DFT results

According to DFT (r2SCAN), Hf2Ag3F14 [P-1] has a nearest neighbours (Hf–F) of 1.94 Å and a nearest neighbours (Ag–F) of 2.02 Å.
According to DFT (r2SCAN), GaZn3Au4Sr2 [P-4m2] has a nearest neighbours (Au–Zn) of 2.56 Å, a nearest neighbours (Au–Ga) of 2.62 Å and a nearest neighbours (Sr–Au) of 3.39 Å.
According to DFT (r2SCAN), Tl2Rb3CsF6 [C2/m] has a nearest neighbours (Tl–F) of 2.66 Å, a nearest neighbours (Rb–F) of 2.73 Å and a nearest neighbours (Cs–F) of 2.93 Å.
At the DFT (r2SCAN) level, MnMgY2C [P4/mmm] shows a nearest neighbours (Mn–C) of 1.98 Å, a nearest neighbours (Y–C) of 2.53 Å and a nearest neighbours (Y–Mg) of 3.22 Å.
According to DFT (r2SCAN), PtMo3B3 [Cmcm] has a nearest neighbours (B–B) of 1.80 Å, a nearest neighbours (Pt–B) of 2.20 Å and a nearest neighbours (Mo–B) of 2.29 Å.
According to DFT (r2SCAN), NpLa3Sr2N6 [C2/m] has a nearest neighbours (Np–N) of 2.23 Å, a nearest neighbours (La–N) of 2.42 Å and a nearest neighbours (Sr–N) of 2.71 Å.
According to DFT (r2SCAN), GdCd2 [P6/mmm] has a nearest neighbours (Cd–Cd) of 2.86 Å and a nearest neighbours (Gd–Cd) of 3.35 Å.
At the r2SCAN+U level, RbPuO5As [C2/c] shows a nearest neighbours (As–O) of 1.69 Å, a nearest neighbours (Pu–O) of 2.09 Å and a nearest neighbours (Rb–O) of 2.73 Å.
At the r2SCAN+rVV10 level, Ca8Sb5Te [I-4] shows a nearest neighbours (Ca–Sb) of 3.15 Å and a nearest neighbours (Ca–Te) of 3.19 Å.
At the DFT (r2SCAN) level, Co2CaGe2 [P4/nmm] shows a nearest neighbours (Co–Ge) of 2.37 Å and a nearest neighbours (Ca–Ge) of 3.11 Å.
At the DFT (r2SCAN) level, Hf4Pd3SrO12 [Im-3] shows a nearest neighbours (Pd–O) of 2.06 Å, a nearest neighbours (Hf–O) of 2.09 Å and a nearest neighbours (Sr–O) of 2.72 Å.
At the DFT (r2SCAN) level, ZnZr7 [Fm-3m] shows a nearest neighbours (Zr–Zn) of 3.15 Å and a nearest neighbours (Zr–Zr) of 3.15 Å.
According to DFT (r2SCAN), SnPt6Ba2Si [C2/m] has a nearest neighbours (Pt–Si) of 2.42 Å, a nearest neighbours (Pt–Sn) of 2.67 Å and a nearest neighbours (Ba–Pt) of 3.21 Å.
According to r2SCAN+U, V2Ca3Si3O12 [P-1] has a nearest neighbours (Si–O) of 1.64 Å, a nearest neighbours (V–O) of 2.01 Å and a nearest neighbours (Ca–O) of 2.35 Å.
According to DFT (r2SCAN), Y2CTe [R3m] has a nearest neighbours (Y–C) of 2.56 Å and a nearest neighbours (Y–Te) of 3.13 Å.
According to r2SCAN+U, TiNpAcO6 [P312] has a nearest neighbours (Ti–O) of 1.98 Å, a nearest neighbours (Np–O) of 2.13 Å and a nearest neighbours (Ac–O) of 2.55 Å.
At the DFT (r2SCAN) level, Ta6MnC3S6 [C2/m] shows a nearest neighbours (Ta–C) of 2.22 Å, a nearest neighbours (Ta–S) of 2.51 Å and a nearest neighbours (Mn–S) of 2.52 Å.
At the DFT (r2SCAN) level, BiSn2Ag2 [P4/mbm] shows a nearest neighbours (Ag–Ag) of 2.93 Å, a nearest neighbours (Ag–Sn) of 2.99 Å and a nearest neighbours (Ag–Bi) of 3.27 Å.
At the DFT (r2SCAN) level, Pd8AuSn6 [R-3] shows a nearest neighbours (Pd–Sn) of 2.65 Å, a nearest neighbours (Pd–Au) of 2.75 Å and a nearest neighbours (Pd–Pd) of 2.84 Å.
According to DFT (r2SCAN), Ca4YbO10B3 [Cm] has a nearest neighbours (B–O) of 1.37 Å, a nearest neighbours (Yb–O) of 2.19 Å and a nearest neighbours (Ca–O) of 2.30 Å.
At the r2SCAN+rVV10 level, DyCaCsBr6 [P-31c] shows a nearest neighbours (Dy–Br) of 2.79 Å, a nearest neighbours (Ca–Br) of 2.88 Å and a nearest neighbours (Cs–Br) of 3.56 Å.
At the DFT (r2SCAN) level, Sn2Au6Ba [P4/mmm] shows a nearest neighbours (Au–Sn) of 2.75 Å, a nearest neighbours (Au–Au) of 2.89 Å and a nearest neighbours (Ba–Au) of 3.67 Å.
According to r2SCAN+rVV10, C14H16CuN8O10 [P-1] has a nearest neighbours (O–H) of 0.98 Å, a nearest neighbours (N–H) of 1.02 Å, a nearest neighbours (C–H) of 1.08 Å, a nearest neighbours (C–O) of 1.23 Å, a nearest neighbours (C–N) of 1.31 Å and a nearest neighbours (C–C) of 1.39 Å.
According to r2SCAN+U, CoNiPr2O6 [R-3] has a nearest neighbours (Co–O) of 1.90 Å, a nearest neighbours (Ni–O) of 2.00 Å and a nearest neighbours (Pr–O) of 2.40 Å.